crystal  space group  functional  result
AlZr4N3  P63/mmc  r2SCAN meta-GGA  energy above the convex hull 22 meV/atom; cohesive energy per atom 6.67 eV per atom; density of states at the Fermi level 0.24 per eV per atom; band-structure Sommerfeld coefficient γ_band 4.64 mJ/(mol K²); calculated density 6.34 g/cm3
Hg₄Br (mercury bromide)  C2/m, No. 12  r2SCAN+rVV10  cohesive energy per atom 1.07 eV per atom; density of states at the Fermi level 0.23 per eV per atom; band-structure Sommerfeld coefficient γ_band 2.65 mJ/(mol K²); calculated density 10.87 g/cm3; formation energy with SOC -0.167 eV per atom
Hf₃FeGa₃Ge₂ (hafnium iron gallium germanide)  P-62m, No. 189  r2SCAN meta-GGA  energy above the convex hull 121 meV/atom; cohesive energy per atom 4.85 eV per atom; density of states at the Fermi level 0.48 per eV per atom; band-structure Sommerfeld coefficient γ_band 10.26 mJ/(mol K²); calculated density 10.55 g/cm3; formation energy with SOC -0.405 eV per atom
Ir-Rh-Sn compound IrRhSn₄  P4/mmm, No. 123  PBEsol+DMFT  electronic specific heat coefficient 5.112 mJ/(mol K²)